First-principles data

DFT (r2SCAN) run on KLiTmF5 in P21/c (remark: 4f levels left out) finished: calculated direct gap Eg^dir = 8.21 eV